Computed values

SevenNet-0 (machine-learned potential) gives MgTi$_{3}$Pt$_{4}$ (space group R$\bar{3}$m) a volume of the conventional unit cell (hexagonal axes) of 394.1 Å³ and a number of formula units Z of 3. DFT-HSE06 gives NaGaAs (space group C2/m) a unit-cell volume of 281.1 Å³ and a number of formula units Z of 4. r²SCAN+rVV10 gives TlIn3AsP3 (space group Pmm2) a unit-cell volume of 212.3 Å³ and a number of formula units Z of 1. PET-OMAD-S (machine-learned potential) gives Ga$_{5}$In$_{3}$N$_{8}$ (space group P3m1) a volume of the unit cell (16 atoms) of 206.5 Å³. DFT-PBEsol predicts that HfTi$_{2}$Fe$_{3}$Al$_{6}$ (space group Imm2) has a conventional cell volume of 327.4 Å³ and a number of atoms in the cell of 24. DFT-r2SCAN gives Mg2YAs2 (space group P-3m1) a unit cell volume (Z = 1) of 111.0 Å³ and a volume per atom of 22.19 Å³. DFT-r2SCAN predicts that Nb$_{2}$HgZn$_{2}$Al$_{2}$Si$_{2}$ (space group Cmcm) has a unit-cell volume (36 atoms) of 583.2 Å³. DFT-PBE gives TaNbN$_{2}$ (space group P3m1) a unit cell volume of 52.81 Å³, a number of atoms in the cell of 4 and a volume per atom of 13.20 Å³.